When MoNb$_{6}$In in Pm$\bar{3}$ is calculated with SevenNet-0 (machine-learned potential), the lowest zone-center optical phonon frequency (negative if imaginary) is 101.0 1/cm.

We ran DFT-r2SCAN on Zr$_{7}$Sn$_{15}$TcSbO$_{48}$ in P1 and found that its V/N is 12.2 A^3/atom.

We ran DFT-r2SCAN on a single copper impurity atom in Ta$_{5}$Si$_{3}$B in P6$_{3}$/mcm and found that its enthalpy of dissolution per Cu atom is 0.60 eV, its Cu solution enthalpy at saturation is 0.79 eV, its relaxation volume of the Cu solute is -4.0 Å^3 and its excess of the dissolution enthalpy at saturation over its element-referenced value is 0.19 eV.

We ran DFT-PBEsol on a (11$\bar{2}$0) slab of MgCuS$_{2}$ in P3m1 (5.7 Å film) and found that its surface formation energy is 0.56 J/m^2.

When Bi$_{4}$Se$_{3}$Te$_{3}$ in R$\bar{3}$m is calculated with HSE06+D3(BJ), the calculated E$_{g}$ is 0.75 eV.

When ZnAlCrO$_{4}$ in Imma is calculated with r²SCAN+U, the V/N is 9.9 A^3/atom.

When metallic silver (Ag) (+1.5% biaxial strain in the (111) plane, other dimensions held) is calculated with EAM (force field), the E$_{strain}$ is 5.546 meV/atom and the mean in-plane stress σ$_{∥}$ (positive = tensile) is 3.316 GPa.

When a neutral missing N atom in tantalum(III) nitride (TaN) in P$\bar{6}$2m (N-rich) is calculated with DFT-r2SCAN, the formation energy of the unrelaxed defect is 3.96 eV and the variation of the total magnetic moment is 0.0 μ_B.

When C$_{18}$H$_{12}$F$_{4}$I$_{2}$N$_{2}$ in P$\bar{1}$ is calculated with r²SCAN+rVV10, the shear modulus μ is 7.4 GPa, the elastic modulus is 19.0 GPa, the Poisson ratio is 0.28, the density is 2.22 g/cc, the inverse volume compressibility is 10.9 GPa and the universal anisotropy index A^U is 14.

When wurtzite-derived Mg2SbN3 in Cmc21 is calculated with DFT-PBEsol, the calculated lowest direct bandgap is 1.399 eV.

When elemental bismuth-IV is calculated with GAM, the electronic density of states near the Fermi level (within about 0.4 eV) is 0.616 states/eV per atom.

We ran DFT-HSE06 on a Zn substitutional on Hg in stannite Cu₂HgSnTe₄ (1/4 substitution) and found that its calculated widest band gap in the vicinity of the Fermi level is 0.351 eV and its calculated energy of the lowest unoccupied state relative to the highest occupied state is 0.351 eV.

When sodium tetratitanate (Na$_{2}$Ti$_{4}$O$_{9}$) in C2/m is calculated with DFT-r2SCAN, the density is 3.48 g/cc, the E$_{compound}$ − E$_{competing}$ phases is 11 meV/atom and the energy of cohesion is 6.17 eV/atom.

When RhC6N6H3 in P-31m (-2.4% biaxial strain in the (0001) plane) is calculated with HSE06+BSE, the n(589 nm) with excitonic effects is 1.779.

We ran r²SCAN+rVV10 on a (101) slab of BaSiAs$_{2}$ in I$\bar{4}$2d and found that its surface formation energy is 0.79 J/m^2.

When Y$_{2}$CS in R$\bar{3}$m is calculated with DFT-r2SCAN, the K/G is 1.37, the speed of sound (longitudinal) is 6.70 km s⁻¹, the shear sound velocity is 4.08 km s⁻¹, the Debye velocity is 4.51 km s⁻¹, the Debye temperature θ$_{D}$ is 502 K and the theoretical minimum κ$_{L}$ is 1.2 W/(m K).